DFT results

Compound & Space group & Theory & Result \\
\hline
Fr2VTeSe2 & C2/m & r2SCAN+rVV10 & distance to the convex hull 23 meV atom⁻¹; density ρ 5.36 g cm⁻³; ΔH$_f$ (incl. SOC) -1.125 eV per atom \\
copper indium ruthenium oxide (Cu$_2$InRuO$_6$) & P$\bar{1}$ & r2SCAN & distance to the convex hull 76 meV atom⁻¹; atomization energy per atom 4.42 eV per atom; density ρ 6.52 g cm⁻³ \\